{"compound": "RbBF4", "space_group": "F-43m", "method": "r²SCAN", "mean energy of the filled rubidium p states [eV]": -6.67}
{"compound": "elpasolite Rb2KScF6", "space_group": "Fm-3m, No. 225", "method": "r²SCAN", "mean energy of the filled rubidium p states [eV]": -7.17, "offset of the lower fluorine p-band edge above the upper rubidium p-band edge [eV]": 5.54}